Computed values

| formula | functional | remark | result |
|---|---|---|---|
| amorphous tungsten-copper (57 at.% W and 43 at.% Cu) | r2SCAN | a learned potential made the glass; the alloy has partly unmixed; some cells are partly ordered; this method failed its lab check | total thermal conductivity (T = 600 K) 10.5 W m⁻¹ K⁻¹ |
| amorphous zirconium-yttrium (61 at.% Zr and 39 at.% Y) | r2SCAN | a learned potential made the glass; some cells are partly ordered; this method failed its lab check | total thermal conductivity (T = 100 K) 1.71 W m⁻¹ K⁻¹; total thermal conductivity (T = 150 K) 2.39 W m⁻¹ K⁻¹; total thermal conductivity (T = 200 K) 3.05 W m⁻¹ K⁻¹; total thermal conductivity (T = 250 K) 3.70 W m⁻¹ K⁻¹; total thermal conductivity (T = 400 K) 5.67 W m⁻¹ K⁻¹; total thermal conductivity (T = 500 K) 7.00 W m⁻¹ K⁻¹ |
| amorphous nickel-aluminum-tantalum (63 at.% Ni, 29 at.% Al and 8 at.% Ta) | r2SCAN | a learned potential made the glass; some cells are partly ordered; this method failed its lab check | total thermal conductivity (T = 100 K) 2.25 W m⁻¹ K⁻¹; total thermal conductivity (T = 150 K) 3.25 W m⁻¹ K⁻¹; total thermal conductivity (T = 200 K) 4.20 W m⁻¹ K⁻¹; total thermal conductivity (T = 250 K) 5.13 W m⁻¹ K⁻¹; total thermal conductivity (T = 400 K) 7.91 W m⁻¹ K⁻¹; total thermal conductivity (T = 500 K) 9.73 W m⁻¹ K⁻¹ |
| amorphous Mo51Si49 | r2SCAN | a learned potential made the glass; this method failed its lab check | total thermal conductivity (T = 100 K) 1.66 W m⁻¹ K⁻¹; total thermal conductivity (T = 150 K) 2.35 W m⁻¹ K⁻¹; total thermal conductivity (T = 200 K) 3.00 W m⁻¹ K⁻¹; total thermal conductivity (T = 250 K) 3.62 W m⁻¹ K⁻¹; total thermal conductivity (T = 400 K) 5.45 W m⁻¹ K⁻¹; total thermal conductivity (T = 500 K) 6.68 W m⁻¹ K⁻¹ |
| amorphous zirconium-titanium-silicon (75 at.% Zr, 18 at.% Ti and 7 at.% Si) | r2SCAN | a learned potential made the glass; some cells are partly ordered; this method failed its lab check | total thermal conductivity (T = 100 K) 1.97 W m⁻¹ K⁻¹; total thermal conductivity (T = 150 K) 2.79 W m⁻¹ K⁻¹; total thermal conductivity (T = 200 K) 3.58 W m⁻¹ K⁻¹; total thermal conductivity (T = 250 K) 4.37 W m⁻¹ K⁻¹; total thermal conductivity (T = 400 K) 6.74 W m⁻¹ K⁻¹; total thermal conductivity (T = 500 K) 8.34 W m⁻¹ K⁻¹ |
| amorphous W4Si | r2SCAN | a learned potential made the glass; this method failed its lab check | total thermal conductivity (T = 600 K) 9.68 W m⁻¹ K⁻¹ |
| amorphous Ta63Zr37 | r2SCAN | a learned potential made the glass; some cells are partly ordered; this method failed its lab check | total thermal conductivity (T = 100 K) 2.17 W m⁻¹ K⁻¹; total thermal conductivity (T = 150 K) 3.09 W m⁻¹ K⁻¹; total thermal conductivity (T = 200 K) 3.99 W m⁻¹ K⁻¹; total thermal conductivity (T = 250 K) 4.88 W m⁻¹ K⁻¹; total thermal conductivity (T = 400 K) 7.57 W m⁻¹ K⁻¹; total thermal conductivity (T = 500 K) 9.38 W m⁻¹ K⁻¹ |
| amorphous Ni54Si34B12 | r2SCAN | a learned potential made the glass; this method failed its lab check | total thermal conductivity (T = 600 K) 8.60 W m⁻¹ K⁻¹ |
| amorphous W55Ir40Au5 | r2SCAN | a learned potential made the glass; this method failed its lab check | total thermal conductivity (T = 600 K) 9.80 W m⁻¹ K⁻¹ |